DFT results

According to r²SCAN+D3(BJ), NaGaO<sub>2</sub> (space group I-42d) has a volume of the unit cell (16 atoms) of 201.5 Å³ and a volume per atom of 12.59 Å³.